1. F-43m GaAs(110) on P2/c YTaO4(001): r2SCAN+rVV10 with HSE06 band edges hole barrier from GaAs into YTaO4 4.10 eV, electron barrier from YTaO4 into GaAs -0.227 eV
2. Nb3Cu2 in I4/mmm: r2SCAN+D3(BJ)-ATM mean atomic volume 15.5 Å³/atom